| Crystal | Space group | Functional | max. atomic moment [Bohr magnetons] | Magnetisation μ<sub>0M</sub> [T] | Energy by which FM order is favored over the best competing order [meV per magnetic atom] |
|---|---|---|---|---|---|
| CrTiO3(OH) | Pmc21 | r²SCAN+U | 2.39 | 0.00 | -6 |